First-principles data

Sn2Te5 (C2/m) | DFT-HSE06 | calculated energy band gap: 0.77 eV
SrGa2(P2O7)2 (P-1, triclinic), hole carriers | r²SCAN with spin–orbit coupling | thermoelectric power (TEP) at 300 K with doping of 1e+18 per cubic centimetre: 707 uV/K | thermoelectric power (TEP) at 300 K with doping of 1e+19 per cubic centimetre: 508 uV/K | thermoelectric power (TEP) at 300 K with doping of 1e+20 per cubic centimetre: 311 uV/K | thermoelectric power (TEP) at 300 K with doping of 1e+21 per cubic centimetre: 124 uV/K
MnScO3 (P21/c) | r²SCAN+U and HSE06 | wavenumber of the most intense infrared band: 476 cm^-1 | band strength A of the most intense IR absorption: 869 km/mol | total integrated IR intensity: 4983 km/mol | highest polar LO phonon frequency: 766 cm^-1
Y-Ni-Pd compound Y2NiPd (Pmc21, orthorhombic) | DFT-r2SCAN | avg. Bader vol. (Y): 16.6 Å³ | avg. Bader vol. (Ni): 24.0 Å³ | avg. Bader vol. (Pd): 27.6 Å³
calcium lanthanum silver telluride (CaLaAgTe3) (P21/m, monoclinic), interstitial hydrogen atom (H_i) | DFT-HSE06 | E(+/−) - E_VBM: 0.87 eV | E_CBM - E(+/−): 0.39 eV
Sr2YbSbBr3 (P4/mmm, tetragonal) | r²SCAN+rVV10 shifted to the HSE06 gap | ordinary-ray index of refraction at a wavelength of 589 nm: 2.41 | refractive index at 589 nm for light polarized along c: 2.80
MgIn2Se2Te2 (C2), -3.6% biaxial strain in the (001) plane, other dimensions held | OFR2 | conduction-band effective mass: 0.17 m_0
glassy O0.5714Al0.2857Mg0.1429, chlorine substitutional on oxygen (ClO), mean over sites | DFT-HSE06 (remark: this method missed its lab check; a learned potential made the glass; only 2 of 6 sites gave a value) | vertical trap level above the valence band edge for q = 0 → +1: 2.58 eV | vertical CTL (0 → +1) depth from the CBM: 2.46 eV